Simulation summary

Task: estimate the TASK result for Cd2Mg2S3Se [P3m1, trigonal].
Answer: orientationally averaged effective hole mass (harmonic average) 0.571 m0

Task: estimate the DFT (PBEsol) result for V2NbTaPbO11 [R3m, rhombohedral] (-1% biaxial strain in the (0001) plane) (remark: doubtful).
Answer: orientationally averaged effective hole mass (harmonic average) 1.976 m0

Q: What does DFT (PBEsol) give for Zn2SnRb2Te4 [C2/m, monoclinic]?
A: The orientationally averaged effective hole mass (harmonic average) is 0.554 m0, the GH is 13.33 GPa, the Young's modulus (Voigt–Reuss–Hill average) is 33.54 GPa, the νH is 0.259 and the longitudinal sound velocity vl (polycrystalline) is 2.806 km/s.

Q: What does rVV10 give for Rn [P6_3/mmc, hexagonal]?
A: The orientationally averaged effective hole mass (harmonic average) is 0.919 m0.

Task: estimate the DFT (PBEsol) result for AlNaSbH [R3m, rhombohedral] (remark: doubtful).
Answer: orientationally averaged effective hole mass (harmonic average) 0.254 m0

Q: What does HSE06+D3 give for C18H12N4 [P-1, triclinic] (-1.5% biaxial strain in the (001) plane) (remark: doubtful)?
A: The orientationally averaged effective hole mass (harmonic average) is 0.849 m0.

Task: estimate the DFT (r2SCAN) result for Ga2Al2N3P [Cmm2] (remark: doubtful).
Answer: orientationally averaged effective hole mass (harmonic average) 0.388 m0

Task: estimate the hybrid DFT (HSE06) result for ScCs2I5 [P4/mmm, tetragonal] (remark: doubtful).
Answer: orientationally averaged effective hole mass (harmonic average) 0.928 m0

Task: estimate the DFT (PBEsol) result for Rb2SrSn2S4 [C2/m] (remark: doubtful).
Answer: orientationally averaged effective hole mass (harmonic average) 0.507 m0

Q: What does DFT (PBEsol) give for ZnAl2Se3Te [P1] (remark: doubtful)?
A: The orientationally averaged effective hole mass (harmonic average) is 0.360 m0.

Q: What does r²SCAN+D3(BJ)-ATM give for Mg5SSeTe3 [R3m, rhombohedral]?
A: The orientationally averaged effective hole mass (harmonic average) is 0.590 m0.

Task: estimate the DFT (PBEsol) result for NbNaRb2O4 [I-42m, tetragonal] (remark: doubtful).
Answer: orientationally averaged effective hole mass (harmonic average) 2.619 m0

Q: What does DFT (r2SCAN) give for BiLuC3N6 [R3, rhombohedral] (+2% biaxial strain in the (0001) plane) (remark: doubtful)?
A: The orientationally averaged effective hole mass (harmonic average) is 1.840 m0.

Task: estimate the DFT (r2SCAN) result for Ta2O5 [Pbam, orthorhombic] (+2% uniaxial strain along [100], other dimensions held) (remark: doubtful).
Answer: orientationally averaged effective hole mass (harmonic average) 4.771 m0

Q: What does DFT (r2SCAN) give for wolframite-type TaScO4 (+1.2% uniaxial strain along [010]) (remark: doubtful)?
A: The orientationally averaged effective hole mass (harmonic average) is 1.847 m0.

Q: What does rSCAN give for CdBe2Se3 [Cc, monoclinic]?
A: The orientationally averaged effective hole mass (harmonic average) is 0.451 m0.

Task: estimate the DFT (PBEsol) result for Cd2SbPO6 [Cmcm, orthorhombic] (remark: doubtful).
Answer: orientationally averaged effective hole mass (harmonic average) 2.201 m0

Q: What does DFT (r2SCAN) give for Al3In3As4P2 [Cm, monoclinic] (at 1.5 GPa)?
A: The orientationally averaged effective hole mass (harmonic average) is 0.264 m0.

Q: What does GAM give for SnPbSSe [P2/m, monoclinic] (remark: doubtful)?
A: The orientationally averaged effective hole mass (harmonic average) is 0.120 m0.

Task: estimate the r²SCAN+D3(BJ) result for C20H10I8O4 [P-1, triclinic].
Answer: orientationally averaged effective hole mass (harmonic average) 1.596 m0

Q: What does DFT (PBEsol) give for SrBaS2O8 [R-3, rhombohedral]?
A: The orientationally averaged effective hole mass (harmonic average) is 2.287 m0, the GH is 22.12 GPa, the Young's modulus (Voigt–Reuss–Hill average) is 57.55 GPa, the elastic tensor component C11 is 81.25 GPa and the elastic tensor component C12 is 39.41 GPa.

Q: What does DFT (r2SCAN) give for InIrS [Pmn2_1, orthorhombic]?
A: The orientationally averaged effective hole mass (harmonic average) is 0.567 m0.

Task: estimate the GLLB-SC result for MgPbP2 [I-42d] (+2.4% uniaxial strain along [001], other dimensions held).
Answer: orientationally averaged effective hole mass (harmonic average) 0.247 m0

Task: estimate the r²SCAN+D3(BJ) result for Sb4SSeTe4 [Cm, monoclinic].
Answer: orientationally averaged effective hole mass (harmonic average) 0.269 m0